First-principles data

Crystal	Symmetry	Theory	Width of the hyperbolic range of photon energy [eV]	Chroma C*	Lightness L*	Redness a*	Yellowness b*	Least plasma energy over polarisations [eV]
Ag2CuSbTe4	I-42m, tetragonal	r²SCAN+rVV10	0.00	6	63.9	-5	0.0	1.70
YCo9Si2	I41/amd	DFT (r2SCAN)	0.00	2	82	1	-2	2.46
Na3Li3Ge2	P63/mcm	DFT (r2SCAN)	0.30	6	85	3	5	1.64